With PET-MAD, by thermodynamic integration, we obtain for Ca6Cu5Si7 (space group P-62m) a melting temperature from a universal interatomic potential of 1283 K, a ΔH$_{fus}$ (uMLIP) of 367 kJ/mol and a solid-to-liquid volume change predicted by a foundation-model potential of 3.3 %.

Calculations on Rh3IrAl4 (space group I4/mmm) with PET-MAD, by thermodynamic integration yield a melting temperature from a universal interatomic potential of 2490 K, a ΔH$_{fus}$ (uMLIP) of 392.8 kJ/mol and a solid-to-liquid volume change predicted by a foundation-model potential of 11.9 %.

With PET-OMat, by thermodynamic integration, we obtain for monoclinic Na$_{2}$CuF$_{4}$ (space group No. 14) a melting temperature from a universal interatomic potential of 675 K, a ΔH$_{fus}$ (uMLIP) of 40.6 kJ/mol and a solid-to-liquid volume change predicted by a foundation-model potential of 12.5 %.